DFT results

We ran hybrid DFT (HSE06) on SrBiPO6 [P312] and found that its cell volume is 120.1 Å³ and its number of formula units Z is 1.
When Ca2NbN3 [C2/c] is calculated with r2SCAN+D3(BJ)-ATM, the cell volume is 365.7 Å³ and the number of atoms in the cell is 24.
We ran PET-OMat-S (machine-learned potential) on CuPt-ordered Ga2SbAs [R3m] and found that its cell volume (hexagonal axes, 12 atoms) is 323.0 Å³ and its volume per atom is 26.92 Å³.
When CaScCu2Si2 [P-3m1] is calculated with vdW-DF3-opt2, the cell volume is 103.7 Å³ and the number of formula units Z is 1.
We ran DFT-PBEsol on Pd3S [Cmcm] and found that its cell volume (16 atoms) is 242.5 Å³.
When BaSr2Mg3O6 [C2] is calculated with DFT-PBEsol, the cell volume is 376.1 Å³ and the number of formula units Z is 2.
We ran r2SCAN+rVV10 on Sr4Sb2O [I4/mmm] and found that its cell volume (Z = 2) is 466.1 Å³ and its volume per atom is 33.29 Å³.
We ran DFT-PBE on Al2NP [P3m1] and found that its cell volume is 61.07 Å³ and its number of formula units Z is 1.
When PaCuP2 [I4/mmm] is calculated with DFT (r2SCAN), the cell volume is 271.0 Å³ and the number of atoms in the cell is 16.
When CoNi2Sn4 [R-3m] is calculated with DFT (r2SCAN), the cell volume (hexagonal axes) is 386.2 Å³, the number of atoms in the cell is 21 and the volume per atom is 18.39 Å³.
When Ti2MnFePt4 [Cmmm] is calculated with hybrid DFT (HSE06), the cell volume (16 atoms) is 237.6 Å³ and the volume per atom is 14.85 Å³.
We ran DFT (r2SCAN) on Mn2Al2SiGe [Imma] and found that its cell volume (24 atoms) is 345.2 Å³ and its volume per atom is 14.39 Å³.
We ran DFT-PBEsol on wurtzite CdSe [P63mc] and found that its cell volume is 113.3 Å³ and its number of formula units Z is 2.
When OsRh3B8 [Amm2] is calculated with DFT (LDA), the cell volume (Z = 2) is 213.1 Å³.
When PdAuGa4 [P4/mmm] is calculated with DFT (r2SCAN), the cell volume is 108.2 Å³ and the number of formula units Z is 1.
We ran r2SCAN+U+rVV10 on NaMnRuBr6 [P312] and found that its cell volume is 242.7 Å³ and its number of atoms in the cell is 9.